[r²SCAN] Ti4AlSiN2 (P-6m2): elastic constant C11 = 322 GPa, elastic constant C12 = 83.0 GPa, elastic constant C13 = 115 GPa, elastic constant C33 = 337 GPa, elastic constant C44 = 149 GPa
[r²SCAN] CoSi3P3 (P2_1): elastic constant C44 = 88.3 GPa, elastic constant C55 = 111 GPa, elastic constant C66 = 73.2 GPa, elastic constant C15 = -0.8 GPa, elastic constant C25 = -3.6 GPa, elastic constant C35 = -0.5 GPa
[r²SCAN] Mg3V2Al18 (Fd-3m): elastic constant C11 = 167 GPa, elastic constant C12 = 57.4 GPa, elastic constant C44 = 68.2 GPa
[r²SCAN] ScTiPd6 (P4/mmm): elastic constant C11 = 243 GPa, elastic constant C12 = 149 GPa, elastic constant C13 = 141 GPa, elastic constant C33 = 246 GPa, elastic constant C44 = 104 GPa, elastic constant C66 = 106 GPa
[r²SCAN] ThSn2 (Cmcm): elastic constant C44 = 50.6 GPa, elastic constant C55 = 73.6 GPa, elastic constant C66 = 48.3 GPa
[r²SCAN] LaNbO3(TeO3) (P-1): elastic constant C11 = 145 GPa, elastic constant C12 = 61.0 GPa, elastic constant C13 = 55.1 GPa, elastic constant C22 = 253 GPa, elastic constant C23 = 56.8 GPa, elastic constant C33 = 130 GPa
[r²SCAN] NaBi(SeO4)2 (C2/m): elastic constant C46 = 1.3 GPa
[r²SCAN] Sc2Te (Pnma): elastic constant C44 = 53.6 GPa, elastic constant C55 = 39.1 GPa, elastic constant C66 = 61.5 GPa
[r²SCAN] BaMg2AgGe (I4mm): elastic constant C11 = 88.2 GPa, elastic constant C12 = 16.9 GPa, elastic constant C13 = 32.1 GPa, elastic constant C33 = 66.6 GPa, elastic constant C44 = 29.0 GPa, elastic constant C66 = 22.7 GPa
[r²SCAN] Zr2AlSe (Cmcm): elastic constant C44 = 39.7 GPa, elastic constant C55 = 120 GPa, elastic constant C66 = 45.2 GPa
[r²SCAN] KYP4O12 (C2/c): elastic constant C46 = 8.1 GPa
[r²SCAN] CaIrGe (P4/nmm): elastic constant C11 = 187 GPa, elastic constant C12 = 59.9 GPa, elastic constant C13 = 49.7 GPa, elastic constant C33 = 90.5 GPa, elastic constant C44 = 41.3 GPa, elastic constant C66 = 91.9 GPa
[r²SCAN+rVV10] Ca2InBiSb (P21/m): elastic constant C11 = 73.4 GPa, elastic constant C12 = 30.6 GPa, elastic constant C13 = 23.9 GPa, elastic constant C22 = 68.8 GPa, elastic constant C23 = 21.0 GPa, elastic constant C33 = 96.3 GPa
[r²SCAN] Sr2AuZnN (P2_1/m): elastic constant C46 = 2.3 GPa
[r²SCAN] Sc5PdZn4 (P4/mmm): elastic constant C11 = 130 GPa, elastic constant C12 = 68.9 GPa, elastic constant C13 = 68.1 GPa, elastic constant C33 = 125 GPa, elastic constant C44 = 65.7 GPa, elastic constant C66 = 69.5 GPa
[r²SCAN] Cu6Au5In (Cmmm): elastic constant C44 = 62.9 GPa, elastic constant C55 = 62.8 GPa, elastic constant C66 = 27.3 GPa
[r²SCAN] Ca2InN (Cmcm): elastic constant C44 = 46.2 GPa, elastic constant C55 = 30.6 GPa, elastic constant C66 = 23.9 GPa
[r²SCAN+U] Ba(VO)2(HSeO3)2(SeO3)2 (P2_1/c): elastic constant C44 = 24.0 GPa, elastic constant C55 = 34.9 GPa, elastic constant C66 = 15.8 GPa, elastic constant C15 = -1.3 GPa, elastic constant C25 = 3.3 GPa, elastic constant C35 = 3.3 GPa
[r²SCAN+rVV10] InBi (F-43m): elastic constant C11 = 52.2 GPa, elastic constant C12 = 31.4 GPa, elastic constant C44 = 22.2 GPa
[r²SCAN+rVV10] Ba3Pd4Bi2 (C2/m): elastic constant C44 = 25.0 GPa, elastic constant C55 = 22.1 GPa, elastic constant C66 = 16.8 GPa, elastic constant C15 = -11.3 GPa, elastic constant C25 = 6.6 GPa, elastic constant C35 = 12.7 GPa
[r²SCAN] MgRuO4 (P2/c): elastic constant C11 = 191 GPa, elastic constant C12 = 110 GPa, elastic constant C13 = 109 GPa, elastic constant C22 = 229 GPa, elastic constant C23 = 94.0 GPa, elastic constant C33 = 290 GPa
[r²SCAN] MgPd2Sb (Fm-3m): elastic constant C11 = 136 GPa, elastic constant C12 = 110 GPa, elastic constant C44 = 53.6 GPa
[r²SCAN] V3W2Si3 (Ibam): elastic constant C44 = 118 GPa, elastic constant C55 = 137 GPa, elastic constant C66 = 163 GPa
[r²SCAN] La2Pd6Zn (P-3m1): elastic constant C11 = 183 GPa, elastic constant C12 = 83.5 GPa, elastic constant C13 = 89.3 GPa, elastic constant C33 = 145 GPa, elastic constant C44 = 24.9 GPa, elastic constant C14 = 11.2 GPa
[r²SCAN] SrZnAs2 (I4/mmm): elastic constant C11 = 130 GPa, elastic constant C12 = 22.9 GPa, elastic constant C13 = 25.6 GPa, elastic constant C33 = 92.7 GPa, elastic constant C44 = 34.1 GPa, elastic constant C66 = 29.1 GPa
[r²SCAN] Ba2YAg5S6 (C2/m): elastic constant C46 = 1.9 GPa
[r²SCAN+U] warwickite-type MgFeO(BO3): elastic constant C44 = 52.9 GPa, elastic constant C55 = 102 GPa, elastic constant C66 = 48.9 GPa
[r²SCAN] Mn2Pd2Au3 (C2/m): elastic constant C46 = 6.0 GPa
[r²SCAN] SmNiIn (P-62m): elastic constant C11 = 122 GPa, elastic constant C12 = 67.7 GPa, elastic constant C13 = 78.6 GPa, elastic constant C33 = 102 GPa, elastic constant C44 = 48.6 GPa
[r²SCAN] Ta14NbAl (Cmmm): elastic constant C11 = 262 GPa, elastic constant C12 = 160 GPa, elastic constant C13 = 168 GPa, elastic constant C22 = 285 GPa, elastic constant C23 = 134 GPa, elastic constant C33 = 282 GPa
[r²SCAN] TbWO4Br (P-1): elastic constant C45 = 2.3 GPa, elastic constant C46 = 3.7 GPa, elastic constant C56 = 2.2 GPa
[r²SCAN] Sr2In7Sn (P-4m2) (remark: elastically unstable): elastic constant C11 = 42.2 GPa, elastic constant C12 = 50.8 GPa, elastic constant C13 = 28.0 GPa, elastic constant C33 = 74.4 GPa, elastic constant C44 = 17.1 GPa, elastic constant C66 = 9.4 GPa